First-principles data

CaNa2P4O12 (P4/nbm, tetragonal) by r2SCAN shifted to the HSE06 gap -> direct absorption edge (α = 1 μm⁻¹) 8.00 eV, computed E_onset − E_g 0.49 eV, direct absorption edge (α = 10 μm⁻¹) 9.16 eV, optical absorption coefficient for vertical transitions at a wavelength of 589 nm 0.00 per μm, ideal solar cell efficiency η (thickness L = 0.5 μm, direct absorption) 0.0 %
Ca11Al14O32 (C2), Al vacancy, site 2a at 0 0.74 0 by r2SCAN with HSE06 band edges (remark: further charges may be stable) -> E_ZPL (electron capture, initial charge 0) 3.09 eV, reorganization energy for electron capture by the q = 0 defect 0.99 eV, average phonon energy ⟨ħω⟩ for electron trapping at a defect of charge 0 66 meV, lower bound on the electron–phonon coupling strength (Huang–Rhys S) for electron capture at defect charge 0 14.9, classical nonradiative multiphonon (NMP) barrier for electron capture in charge state 0 1.12 eV, peak emission energy E_em for electron capture at charge 0 (if radiative) 2.10 eV
NiSiO4 (C2/m, monoclinic) by r2SCAN+U -> max. atomic moment 1.72 μ_B, μ_0M_s 0.00 T, energetic preference for ferromagnetism over the lowest-lying alternative ordering -9 meV per magnetic atom
Ca2Ga intermetallic (C2/m, monoclinic) by optB86b-vdW -> E_f -0.34 eV per atom
LaAg5 intermetallic (F-43m, cubic) by r2SCAN meta-GGA -> shear modulus μ 23.0 GPa, Young's modulus 63.3 GPa, Poisson's coefficient ν 0.38, crystal density 9.17 g/cm^3, bulk modulus 86.0 GPa, A^U 0.00
wurtzite GaN (P63mc), +3% biaxial strain in the (10-10) plane, other dimensions held by Tersoff (force field) -> lowest zone-center optical phonon frequency (negative if imaginary) 155.4 cm^-1
glassy Si–N–O (40 at.% Si, 40 at.% N and 20 at.% O), electrons trapped by the film itself, mean over sites by r2SCAN meta-GGA (remark: the same calculation in HSE06 failed its lab check in oxides; a learned potential made the glass) -> (0/-) thermodynamic transition level above the valence band edge 3.01 eV, (-/2-) thermodynamic transition level above the valence band edge 2.64 eV, (0/2-) thermodynamic transition level above the valence band edge 2.83 eV
P2S7 (P21/c, monoclinic), F_S, site 4e at 0.45 0.1 0.62 by r2SCAN+rVV10 with HSE06 band edges -> (+/-) thermodynamic transition level above the valence band edge 1.64 eV, (+/-) thermodynamic transition level below the conduction band edge 1.32 eV
AgAlTe2 (I-42d), -1.6% biaxial strain in the (110) plane by r2SCAN meta-GGA -> static k value 9.4
film of Fm-3m YSe(100) on F-43m CdS(100) by r2SCAN+rVV10 with HSE06 band edges (remark: this method failed a lab check: a barrier's change between two metals on one substrate) -> n-SBH -0.53 eV, p-SBH 2.64 eV
LiCdPS4 (I-4) by optB88-vdW -> cell volume per atom 23.5 A^3/atom
ThTe2I2 (C2/m) by r2SCAN+rVV10 -> first-neighbor distance r(Te–Te) 2.74 angstrom, shortest Th–I bond length 3.16 angstrom
ordered Mg0.4Zn0.6Se0.6S0.4 (Cm, monoclinic) by r2SCAN meta-GGA -> m_h* (harmonic average over directions) 0.465 mₑ, highest phonon frequency at q = 0 for the cell used in the calculation 352.7 cm^-1
Sr4Au9Ga13 (P-6m2) by r2SCAN meta-GGA -> Fermi-level density of states g(E_F) in the presence of SOC 0.35 per eV per atom
cobalt silicide Co2Si (Fm-3m, cubic) by HSE06 hybrid DFT -> computed band gap 0.00 eV [experiment: Co2Si (Pnma): band gap = 0 eV (metallic, no gap)]
K2Fe(SO4)2·2H2O (P-1, triclinic) by r2SCAN+U (remark: without LO-TO splitting) -> highest Γ-point phonon frequency 3609 cm^-1
MnAg6Pt2 (Immm) by DFT (PBEsol) -> cell volume per atom 15.9 A^3/atom
magnesium gallium silicide Mg2GaSi (P21/m, monoclinic) by r2SCAN meta-GGA -> shortest Ga–Si bond length 2.46 angstrom, shortest Mg–Ga bond length 2.69 angstrom, shortest Mg–Si bond length 2.71 angstrom
K2Mg2PBi (P4mm, tetragonal) by DFT (PBEsol) -> G_Hill 17.31 GPa, Hill Young's modulus E_H 42.37 GPa, single-crystal elastic constant C11 62.05 GPa, single-crystal elastic constant C12 7.55 GPa, single-crystal elastic constant C13 14.01 GPa
AlAgSiO4 (I-4, tetragonal) by HSE06 hybrid DFT -> computed minimum direct band gap 3.270 eV
strontium indium sulfide SrIn2S4 (Fddd, orthorhombic), S_i by r2SCAN+rVV10 with HSE06 band edges -> emission FWHM at 300 K for hole capture in charge state -2 0.47 eV
LiIn2VCl5 (Cmc21) by HSE06 hybrid DFT -> maximum magnitude of the atomic-sphere moment μ(V) 2.52 μ_B
stannite Cu2CdSnS4 (I-42m), at 3 GPa by HSE06 hybrid DFT -> cell volume per atom 20.7 A^3/atom
hafnium tantalum carbide Hf3TaC4 (P4/mmm, tetragonal) by r2SCAN meta-GGA -> E_f -1.01 eV per atom
hafnium platinum germanide HfPtGe (Pnma, orthorhombic), (001)-oriented surface, 11.5 Å film by r2SCAN meta-GGA (remark: doubtful) -> vacuum work function 4.21 eV
AgC2N3(10-10) surface (P3121, trigonal), N termination above C, half a layer of C2N2, N, Ag and N, from the bulk band edges by r2SCAN+rVV10 -> surface ionization potential 6.76 eV
FeV2S4 (C2/m), (20-1) surface, ending in S over VS by r2SCAN meta-GGA -> local magnetic moment of the topmost V atoms 1.53 μ_B, local magnetic moment of the topmost Fe atoms 3.47 μ_B
iron nitride FeN2 (Pnnm, orthorhombic) by r2SCAN meta-GGA -> average self-force constant of Fe 301 N/m, average self-force constant of N 353 N/m
Ta2IrAu (P4/mmm) by r2SCAN meta-GGA -> mean Bader atomic volume of tantalum 13.8 Å3, mean Bader atomic volume of iridium 18.6 Å3, mean Bader atomic volume of gold 20.0 Å3
Mg2Si (Fm-3m), Lu substituting for Mg, 1 in 32 by HSE06 hybrid DFT -> computed max. energy gap near E_F 0.656 eV, computed HOMO-LUMO energy gap ΔE_HL 0.000 eV [experiment: undoped Mg2Si (antifluorite, Fm-3m): band gap = 0.77 eV (0 K, indirect)]
thallium indium chloride TlInCl2 (Fm-3m, cubic), (311)-oriented surface by r2SCAN+rVV10 -> surface energy γ 0.28 J/m^2
PbFe2(AsO4)2(OH)2 (C2/m) by r2SCAN+U -> max. atomic moment 3.99 μ_B, μ_0M_s 0.00 T, energetic preference for ferromagnetism over the lowest-lying alternative ordering -30 meV per magnetic atom